## tetragonal Al₂Ir₅NiSc₆CsTe₂ (P-4m2)
r2SCAN meta-GGA results
conventional cell volume (17 atoms): 357.2 Å³